Computed values

Q: What does rev-vdW-DF2 give for barium ditelluride (space group I4/mcm, tetragonal)?
A: The volumetric mass density is 5.67 g/cm^3.

Task: estimate the PBEsol result for Hf2NiP (space group Amm2, orthorhombic).
Answer: volumetric mass density 11.77 g/cm^3 and DOS at the Fermi level 0.61 per eV per atom

Task: estimate the PBE+D3(BJ) result for GaAlO3 (space group R3m, rhombohedral) (ε_biax = -1% in the (0001) plane).
Answer: Voigt–Reuss–Hill shear modulus 48.17 GPa, Young's modulus (Voigt–Reuss–Hill average) 125.6 GPa, C11 295.4 GPa, C12 158.6 GPa and C13 64.77 GPa

Q: What does r2SCAN+rVV10 give for CaBeB (space group Pmma, orthorhombic)?
A: The volumetric mass density is 2.26 g/cm^3, the E_coh is 4.05 eV per atom and the DOS at the Fermi level is 0.395 per eV per atom.

Q: What does AM05 give for FeCo2Ni (space group P4/mmm, tetragonal)?
A: The ΔH_f is -0.02 eV per atom.

Q: What does PBEsol give for the LaSi2TaO8(100) surface (space group I-4m2, tetragonal) (film thickness 3.4 Å)?
A: The average nearest-neighbor distance is 1.729 Å, the film thickness measured between the outermost atomic centers is 2.597 Å and the separation of the closest pair of atoms is 1.611 Å.

Task: estimate the HSE06 result for HoCuS2 (space group P3m1, trigonal) (remark: 4f levels left out).
Answer: computed direct band gap 3.00 eV

Task: estimate the r2SCAN+rVV10 result for KHg2Cl3 (space group P4/nmm).
Answer: volumetric mass density 5.60 g/cm^3, energy relative to competing phases 83 meV/atom and E_coh 2.23 eV per atom

Task: estimate the r2SCAN result for half-Heusler TiNiSi.
Answer: computed direct band gap 1.57 eV

Task: estimate the r2SCAN result for CaCuN (space group I4/mmm).
Answer: volumetric mass density 4.05 g/cm^3, energy relative to competing phases -58 meV/atom and E_coh 4.24 eV per atom

Q: What does r2SCAN+U give for YFeF6 (space group R-3, rhombohedral)?
A: The magnetization M is 0.00 μB/atom.

Q: What does r2SCAN+rVV10 give for La2Au2Cd (space group P4/mbm, tetragonal)?
A: The magnetization M is 0.00 μB/atom.

Task: estimate the SevenNet-l3i5 (machine-learned potential) result for InGaN2 (space group P3m1) (-1% biaxial strain in the (0001) plane) (remark: without LO-TO splitting).
Answer: highest phonon wavenumber at q = 0 (without LO–TO splitting) 613 cm-1

Q: What does PBEsol give for ScCd2InO5 (space group P63/mmc) (remark: doubtful)?
A: The static k value is 30.9.

Task: estimate the PET-MAD-S 1.6 (machine-learned potential) result for ZnCu (space group P63/mmc, hexagonal).
Answer: Voigt–Reuss–Hill shear modulus 51.22 GPa, Young's modulus (Voigt–Reuss–Hill average) 133.8 GPa, C11 168.6 GPa, C12 93.39 GPa, C13 70.28 GPa and C33 232.3 GPa
In experiments on ZnCu (Pm-3m), the shear modulus is 36.9 GPa (298 K, Hill average of single-crystal elastic constants, ultrasonic). In experiments on ZnCu (bcc), the Young's modulus is 98.067 GPa (polycrystal).

Task: estimate the r2SCAN+rVV10 result for Cs2HfBi2 (space group Ibam, orthorhombic).
Answer: volumetric mass density 6.00 g/cm^3, energy relative to competing phases -8 meV/atom and E_coh 3.13 eV per atom

Task: estimate the r2SCAN+D4 result for tungstic oxide (space group I4mm, tetragonal) (remark: or more).
Answer: electron effective mass in the heaviest direction 50 m_e and effective hole mass m_h* along the direction of largest mass 50 m_e
When WO3 (P21/c) is measured, the electron mass is 0.9 m_e (298 K, approximate value).

Q: What does LDA give for β-nickel monoaluminide?
A: The K_0 is 185 GPa.
In the lab, it shows a bulk modulus of 166 GPa.

Q: What does r2SCAN give for ScRhPd2H2 (space group I4/mmm, tetragonal)?
A: The volume per atom is 11.2 Å³ per atom.

Task: estimate the r2SCAN result for lanthanum manganese oxide (space group Pnma, orthorhombic).
Answer: max. atomic moment 3.40 Bohr magnetons, net magnetization 0.78 T and abs((N_↑ − N_↓)/(N_↑ + N_↓)) at E_F 100 %
In experiments on it, the ordered moment is 3.9 μB (perovskite, for Mn).

Q: What does r2SCAN+D3(BJ) give for a sheet of Mo2S3Se (space group C2/m) (2 layers)?
A: The cleavage energy E_cl is 0.46 J/m².

Q: What does PET-OMat-S (machine-learned potential) give for SnSi6C7 (space group R3m, rhombohedral) (uniaxial [1-100] strain of +1.5%)?
A: The ΔE vs. the undeformed cell is 3.040 meV/atom and the applied uniaxial stress (σ > 0 for tension) is 5.696 GPa.

Q: What does PBEsol give for TiRu3Al2 (space group P-3m1, trigonal)?
A: The a-axis length is 4.258 Å, the lattice constant c is 5.158 Å, the volumetric mass density is 8.305 g/cm^3 and the average nearest-neighbor distance is 2.576 Å.

Q: What does r2SCAN give for Al6B19O30N5 (space group R3m, rhombohedral)?
A: The ΔH_f is -2.55 eV per atom.